At the r2SCAN meta-GGA level, the compound PdIn shows a volumetric change from elements to compound of -15.4 %, a formation energy relative to the pure elements of -110.6 kJ/mol, a formation energy relative to competing phases of 0.132 kJ/mol, a Young's modulus (Y) of 91.4 GPa, a B of 134 GPa and a G of 33 GPa.
At the r2SCAN meta-GGA level, Co4BP3 [#6] shows a distance to the convex hull of 75 meV atom⁻¹, a crystal binding energy relative to isolated atoms of 4.79 eV/atom, a N(EF) of 0.18 per eV per atom, a bare Sommerfeld coefficient of 3.36 mJ/(mol K²) and a density of 6.76 g cm⁻³.
According to r2SCAN meta-GGA, Sc4Sn2N [#139] has a distance to the convex hull of 5 meV atom⁻¹, a crystal binding energy relative to isolated atoms of 5.07 eV/atom, a N(EF) of 0.75 per eV per atom, a bare Sommerfeld coefficient of 12.32 mJ/(mol K²), a density of 5.01 g cm⁻³ and a formation energy per atom including spin-orbit coupling of -1.151 eV/atom.
According to PBEsol+SOC, Li2IrSi3 [P63/mmc] has a SC gap of 0.26 meV, a relative spread of the superconducting gap of 44 %, a λL of 61 nm, a coherence length of 290 nm, a Sommerfeld constant γ including the electron-phonon factor (1 + λ) of 5.9 mJ/(K² mol of formula units) and a Fermi-level density of states g(EF) summed over spin of 0.28 per eV per atom. Experimentally, Li2IrSi3 (trigonal, P31c) has a Sommerfeld coefficient of 5.298 mJ/(mol K²) (specific heat).
At the r2SCAN meta-GGA level, BaPtGaSn2 [I4mm] shows a distance to the convex hull of 0.0 meV atom⁻¹, a crystal binding energy relative to isolated atoms of 4.16 eV/atom, a N(EF) of 0.30 per eV per atom, a bare Sommerfeld coefficient of 3.60 mJ/(mol K²), a density of 8.42 g cm⁻³ and a formation energy per atom including spin-orbit coupling of -0.735 eV/atom.
At the r2SCAN meta-GGA level, Sc2Ni15Cu2 [R-3m] shows a distance to the convex hull of 38 meV atom⁻¹, a crystal binding energy relative to isolated atoms of 4.64 eV/atom, a N(EF) of 1.02 per eV per atom, a bare Sommerfeld coefficient of 45.6 mJ/(mol K²) and a density of 8.09 g cm⁻³.
At the PBEsol+DMFT level, Sn6PdSe2 [#189] shows a γ of 8.379 mJ/(mol K²).
According to r2SCAN meta-GGA, Sr3Zn2Sn3 [Cmcm] has a distance to the convex hull of 49 meV atom⁻¹, a crystal binding energy relative to isolated atoms of 2.88 eV/atom, a N(EF) of 0.08 per eV per atom, a bare Sommerfeld coefficient of 1.52 mJ/(mol K²), a density of 5.48 g cm⁻³ and a formation energy per atom including spin-orbit coupling of -0.616 eV/atom.
According to PBEsol+DMFT, VOs [#221] has a γ of 8.552 mJ/(mol K²).
At the r2SCAN meta-GGA level, ZrPd8Zn2 [C2/m] shows a distance to the convex hull of 58 meV atom⁻¹, a crystal binding energy relative to isolated atoms of 4.29 eV/atom, a N(EF) of 0.51 per eV per atom, a bare Sommerfeld coefficient of 13.3 mJ/(mol K²) and a density of 10.72 g cm⁻³.
According to r2SCAN+U+rVV10, Rb6Mn2CrCl12 [#139] has a distance to the convex hull of 7 meV atom⁻¹, a N(EF) of 0.04 per eV per atom, a bare Sommerfeld coefficient of 1.7 mJ/(mol K²) and a density of 3.03 g cm⁻³.
According to r2SCAN meta-GGA, Mg3Ni2Ge [#227] has a distance to the convex hull of 0.0 meV atom⁻¹, a crystal binding energy relative to isolated atoms of 3.35 eV/atom, a N(EF) of 0.49 per eV per atom, a bare Sommerfeld coefficient of 6.96 mJ/(mol K²) and a density of 4.74 g cm⁻³.
According to r2SCAN+rVV10, Y6Sb5Te [#12] has a distance to the convex hull of 0.0 meV atom⁻¹, a crystal binding energy relative to isolated atoms of 5.01 eV/atom, a N(EF) of 0.19 per eV per atom, a bare Sommerfeld coefficient of 5.4 mJ/(mol K²), a density of 5.96 g cm⁻³ and a formation energy per atom including spin-orbit coupling of -1.469 eV/atom.
At the r2SCAN meta-GGA level, EuAg2Si2 [I4/mmm] shows a distance to the convex hull of 0.0 meV atom⁻¹, a crystal binding energy relative to isolated atoms of 3.83 eV/atom, a N(EF) of 0.44 per eV per atom, a bare Sommerfeld coefficient of 5.15 mJ/(mol K²) and a density of 7.25 g cm⁻³.
According to r2SCAN meta-GGA, Hf6Sn2Si [#189] has a distance to the convex hull of 0.0 meV atom⁻¹, a crystal binding energy relative to isolated atoms of 6.04 eV/atom, a N(EF) of 0.33 per eV per atom, a bare Sommerfeld coefficient of 7.02 mJ/(mol K²), a density of 11.78 g cm⁻³ and a formation energy per atom including spin-orbit coupling of -0.554 eV/atom.
At the PBEsol+DMFT at 600 K with a fixed double counting level, LiCr4AlC2 [#51] (double counting: fixed, bands: pbesol, kelvin: 600) shows a minimum of the magnetic-ion character at the VBM and at the CBM (DMFT, 0 if gapless or if the gap is set by a wide band) of 0.00 % and an electronic heat capacity coefficient by DMFT of 33.6 mJ/(mol K²).